Computed values

Within r2SCAN, Yb3AgO6 (P-1) is found to have a volume of the unit cell of 129.0 Å³, a number of atoms in the cell of 10 and a volume per atom of 12.90 Å³.
Within r²SCAN+rVV10, Ga2GeSiSe2 (R-3m) is found to have a volume of the unit cell (hexagonal axes) of 850.0 Å³ and a number of formula units Z of 6.
NaAlO2 (Pna21) was studied in r2SCAN, where its volume of the unit cell (Z = 4) equals 196.3 Å³.
Within MACE-MPA-0+D3(BJ) (machine-learned potential), Ba3SiO5 (P-43m) is found to have a volume of the unit cell of 168.2 Å³, a number of formula units Z of 1 and a volume per atom of 18.68 Å³.
Within r2SCAN, Li3Tl (Fm-3m) is found to have a volume of the unit cell (Z = 4) of 294.1 Å³.
Within r2SCAN, ZrTiO4 (I41md) is found to have a volume of the unit cell of 278.9 Å³ and a number of atoms in the cell of 24.
Within PBE, K4HgCS (R3m) is found to have a volume of the unit cell (hexagonal axes, 21 atoms) of 640.6 Å³ and a volume per atom of 30.50 Å³.
RhBe2 (Fd-3m) was studied in PBEsol, where its volume of the unit cell (24 atoms) equals 226.1 Å³.
VIr3Al2 (P4/mmm) was studied in r2SCAN, where its volume of the unit cell equals 81.12 Å³, its number of atoms in the cell equals 6 and its volume per atom equals 13.52 Å³.
FePdF4 (C2/m) was studied in r²SCAN+U, where its volume of the unit cell (12 atoms) equals 174.6 Å³.
HfPd5Ag2 (I4/mmm) was studied in r2SCAN, where its volume of the unit cell equals 255.2 Å³, its number of atoms in the cell equals 16 and its volume per atom equals 15.95 Å³.
YFeGe2 (P21/m) was studied in r2SCAN, where its volume of the unit cell equals 146.2 Å³ and its number of formula units Z equals 2.
Within PBE, Cu3Sn (Pm-3m) is found to have a volume of the unit cell of 58.42 Å³ and a number of atoms in the cell of 4.
Ti3Pt2C2 (R-3m) was studied in revTPSS, where its volume of the unit cell (hexagonal axes, Z = 3) equals 261.2 Å³ and its volume per atom equals 12.44 Å³.
Within PBEsol, CrN (I4/mmm) is found to have a volume of the unit cell (4 atoms) of 33.72 Å³ and a volume per atom of 8.430 Å³.
Within r2SCAN, Li5TiN3 (I-4m2) is found to have a volume of the unit cell (Z = 2) of 177.5 Å³ and a volume per atom of 9.860 Å³.